DFT results

crystal & space group & theory & result \\
\hline
monoclinic GeSeTe & P2$_{1}$/m, monoclinic & rev-vdW-DF2 & unit cell volume 162.3 Å³; number of atoms in the cell 6 \\
phenacite (beryllium silicate) & - & r2SCAN+rVV10 & unit cell volume (hexagonal axes, Z = 18) 1104 Å³ \\
ScMn3FeIr5 & I41md & r²SCAN & unit cell volume 567.2 Å³; number of formula units Z 4; volume per atom 14.18 Å³ \\
KCu3O2 & P-3m1 & r²SCAN & unit cell volume (6 atoms) 109.2 Å³ \\
TiAg5 & P-62m & PET-OMAD-S (machine-learned potential) & unit cell volume (6 atoms) 98.73 Å³ \\
Pt2Te3 & P21/m & optB86b-vdW & unit cell volume 249.2 Å³; number of formula units Z 2 \\
SrCa4CdSe6 & C2/m & PET-OMat-S (machine-learned potential) & unit cell volume 646.2 Å³; number of formula units Z 2 \\
cubic Ir$_{3}$Rh intermetallic & Pm$\bar{3}$m, cubic & GGA-PBEsol & unit cell volume 55.60 Å³; number of formula units Z 1 \\
GeBi2Se2Te2 & Imm2 & GGA-PBEsol & unit cell volume 420.9 Å³; number of atoms in the cell 14 \\
orthorhombic indium aluminum arsenide InAl$_{5}$As$_{6}$ & C222, orthorhombic & GGA-PBEsol & unit cell volume (Z = 2) 568.8 Å³ \\
monoclinic ZnGa$_{2}$Se$_{3}$S & Cm, monoclinic & GGA-PBEsol & unit cell volume 316.4 Å³; number of formula units Z 2 \\
orthorhombic yttrium iridium selenide Y$_{4}$IrSe$_{3}$ & Cmmm, orthorhombic & r2SCAN+rVV10 & unit cell volume (Z = 2) 388.3 Å³; volume per atom 24.27 Å³ \\